DFT-HSE06 predicts that cubic Al4As3Bi (P-43m, No. 215) (remark: doubtful: it includes the strain energy of another functional's geometry) has a ΔHf of -0.44 eV/atom. MACE-MPA-0 (machine-learned potential) gives tetragonal CaHf2Pt3 (P4/mmm, No. 123) a ΔHf of -1.04 eV/atom. DFT-PBEsol predicts that Y3NiIn5 (P-62m) has a ΔHf of -0.55 eV/atom. DFT-r2SCAN predicts that orthorhombic Hf2Zr3Al (Pmc21, No. 26) has a ΔHf of -0.13 eV/atom. DFT-r2SCAN predicts that orthorhombic ScVSb (Pnma, No. 62) has a ΔHf of -0.64 eV/atom. r²SCAN+rVV10 gives C8H14Cl2N2O2Pd (P-1) a ΔHf of -0.32 eV/atom. DFT-r2SCAN predicts that rhombohedral BaCa2Pd9 (R-3m, No. 166) has a ΔHf of -0.56 eV/atom. DFT-r2SCAN predicts that hexagonal PrPdCd (P-62m, No. 189) has a ΔHf of -0.70 eV/atom.